First-principles data

| compound | symmetry | system | method | result |
|---|---|---|---|---|
| Sc2WO6 | P321 | at 600 K | DFT (r2SCAN) | κ<sub>lat</sub> 2.5 W/mK; phonon thermal conductivity of the isotopically pure crystal 2.5 W/mK; lattice thermal conductivity including grain-boundary scattering (100 nm grains) 2.1 W/mK; phononic thermal diffusivity 0.76 mm²/s; constant-volume heat capacity 3.26 MJ/(m³ K); heat-capacity-weighted mean anharmonic linewidth relative to frequency (%) 6.0 |
| Rb<sub>2</sub>Li<sub>2</sub>GeO<sub>4</sub> | P-1 | T = 300 K | DFT (r2SCAN) | κ<sub>lat</sub> 1.2 W/mK; phonon thermal conductivity of the isotopically pure crystal 1.3 W/mK; lattice thermal conductivity including grain-boundary scattering (100 nm grains) 1.1 W/mK; phononic thermal diffusivity 0.58 mm²/s; constant-volume heat capacity 2.17 MJ/(m³ K); heat-capacity-weighted mean anharmonic linewidth relative to frequency (%) 4.2 |
| La<sub>2</sub>OS<sub>2</sub> | P2<sub>1</sub>/c | T = 600 K | DFT (r2SCAN) | κ<sub>lat</sub> 1.7 W/mK; phonon thermal conductivity of the isotopically pure crystal 1.7 W/mK; lattice thermal conductivity including grain-boundary scattering (100 nm grains) 1.4 W/mK; phononic thermal diffusivity 0.99 mm²/s; constant-volume heat capacity 1.77 MJ/(m³ K); heat-capacity-weighted mean anharmonic linewidth relative to frequency (%) 4.4 |
| Mg<sub>2</sub>MnO<sub>4</sub> | Cmmm | T = 300 K | r2SCAN+U | phononic part of the thermal conductivity for heat flow along the crystallographic a axis 16 W/mK; b-axis lattice thermal conductivity 13 W/mK; lattice thermal conductivity along the c axis 39 W/mK |
| CuZn2GaS4 | I-42m | at 600 K | DFT (r2SCAN) | κ<sub>lat</sub> 6.9 W/mK; phonon thermal conductivity of the isotopically pure crystal 7.0 W/mK; lattice thermal conductivity including grain-boundary scattering (100 nm grains) 3.4 W/mK; phononic thermal diffusivity 3.3 mm²/s; constant-volume heat capacity 2.11 MJ/(m³ K); heat-capacity-weighted mean anharmonic linewidth relative to frequency (%) 5.1 |
| Zr2RuPtBi2 | I-42d | at 600 K | DFT (r2SCAN) | phononic part of the thermal conductivity for heat flow along the crystallographic a axis 4.2 W/mK; b-axis lattice thermal conductivity 4.2 W/mK; lattice thermal conductivity along the c axis 4.0 W/mK |
| TbN (terbium nitride) | Fm-3m | T = 600 K | DFT (r2SCAN) | κ<sub>lat</sub> 7.4 W/mK; phonon thermal conductivity of the isotopically pure crystal 7.5 W/mK; lattice thermal conductivity including grain-boundary scattering (100 nm grains) 6.2 W/mK; phononic thermal diffusivity 2.8 mm²/s; constant-volume heat capacity 2.65 MJ/(m³ K); heat-capacity-weighted mean anharmonic linewidth relative to frequency (%) 4.6 |
| NaBaAlS<sub>3</sub> | Pnma | T = 300 K | DFT (r2SCAN) | κ<sub>lat</sub> 0.63 W/mK; phonon thermal conductivity of the isotopically pure crystal 0.63 W/mK; lattice thermal conductivity including grain-boundary scattering (100 nm grains) 0.58 W/mK; phononic thermal diffusivity 0.42 mm²/s; constant-volume heat capacity 1.49 MJ/(m³ K); heat-capacity-weighted mean anharmonic linewidth relative to frequency (%) 6.2 |
| YVSe<sub>4</sub> | P-1 | T = 300 K | r2SCAN+rVV10 | κ<sub>lat</sub> 1.6 W/mK; phonon thermal conductivity of the isotopically pure crystal 1.6 W/mK; lattice thermal conductivity including grain-boundary scattering (100 nm grains) 1.1 W/mK; phononic thermal diffusivity 1.1 mm²/s; constant-volume heat capacity 1.40 MJ/(m³ K); heat-capacity-weighted mean anharmonic linewidth relative to frequency (%) 2.1 |
| Li4GeO4 | Cmcm | at 300 K | DFT (r2SCAN) | κ<sub>lat</sub> 10 W/mK; phonon thermal conductivity of the isotopically pure crystal 11 W/mK; lattice thermal conductivity including grain-boundary scattering (100 nm grains) 7.0 W/mK; phononic thermal diffusivity 3.4 mm²/s; constant-volume heat capacity 3.05 MJ/(m³ K); heat-capacity-weighted mean anharmonic linewidth relative to frequency (%) 2.0 |
| PtSn3S8 | R-3m | at 600 K | r2SCAN+rVV10 | κ<sub>lat</sub> 6.5 W/mK; phonon thermal conductivity of the isotopically pure crystal 6.6 W/mK; lattice thermal conductivity including grain-boundary scattering (100 nm grains) 4.2 W/mK; phononic thermal diffusivity 3.6 mm²/s; constant-volume heat capacity 1.79 MJ/(m³ K); heat-capacity-weighted mean anharmonic linewidth relative to frequency (%) 2.6 |
| Mg<sub>2</sub>ZnRuO<sub>6</sub> | R3 | T = 300 K | DFT (r2SCAN) | κ<sub>lat</sub> 2.9 W/mK; phonon thermal conductivity of the isotopically pure crystal 3.0 W/mK; lattice thermal conductivity including grain-boundary scattering (100 nm grains) 2.3 W/mK; phononic thermal diffusivity 0.96 mm²/s; constant-volume heat capacity 3.06 MJ/(m³ K); heat-capacity-weighted mean anharmonic linewidth relative to frequency (%) 2.9 |